RbKCdF4 [I4mm, tetragonal] by r2SCAN meta-GGA -> volume of the conventional unit cell 262.1 Å³, number of atoms in the cell 14
Ca2Pd2Ag [Immm] by r2SCAN meta-GGA -> unit cell volume 218.0 Å³, number of formula units Z 2
TlCuO [C2/m, monoclinic] by r²SCAN+rVV10 -> unit cell volume 234.0 Å³, number of formula units Z 4, volume per atom 19.50 Å³
La2ThBe3Si3 [I41md, tetragonal] by r²SCAN+rVV10 -> conventional cell volume (Z = 4) 715.7 Å³, volume per atom 19.88 Å³